According to an estimate of Ce³⁺'s light (r2SCAN+U ΔSCF and a learned potential's force constants), B-type gadolinium pyrosilicate has an estimated Stokes shift of the Ce³⁺ emission of 0.33 eV and a predicted full width at half maximum of each of the two Ce³⁺ emission sub-bands at room temperature of 234 meV.
At the an estimate of Ce³⁺'s light (r2SCAN+U ΔSCF and a learned potential's force constants) level, CaLaAlSiN4 in P2_1, No. 4 shows an estimated Stokes shift of the Ce³⁺ emission of 0.22 eV and a predicted full width at half maximum of each of the two Ce³⁺ emission sub-bands at room temperature of 193 meV.
At the an estimate of Ce³⁺'s light (r2SCAN+U ΔSCF and a learned potential's force constants) level, yttrium orthoaluminate in Ia-3, No. 206 (site: Y1) shows an estimated Stokes shift of the Ce³⁺ emission of 0.30 eV and a predicted full width at half maximum of each of the two Ce³⁺ emission sub-bands at room temperature of 236 meV.